Computed values

optPBE-vdW predicts that CuAl [P42/mmc] has a cell volume of 111.2 Å³, a number of atoms in the cell of 8 and a volume per atom of 13.90 Å³.